Calculated properties

Task: estimate the DFT (r2SCAN) result for the Nb 3d core level of NbAu2 [P6/mmm] (reference: niobium, in space group 229).
Answer: binding energy relative to the Fermi level 203.76 eV, binding energy shift ΔE_B 1.46 eV, core-level shift excluding final-state screening 1.74 eV and final-state contribution to the core-level shift -0.28 eV

Q: What does hybrid DFT (HSE06) give for a carbon substitutional on silicon complexed with a carbon substitutional on silicon in alpha-quartz SiO2 [P3221, #154]?
A: The pairing energy (p-type limit, E_F = E_v, isolated defects minus complex) is 0.33 eV.

Task: estimate the DFT (r2SCAN) result for Cs3Rb2CeF9 [P-3m1, #164].
Answer: hull distance 59 meV/atom, cohesive energy of the solid 4.30 eV per atom and ρ_calc 3.85 g/cc

Task: estimate the DFT (r2SCAN) result for Tl2GaAl2N5 [I-4m2, #119] (remark: doubtful: two programs disagree under PBEsol).
Answer: E_f -0.34 eV per atom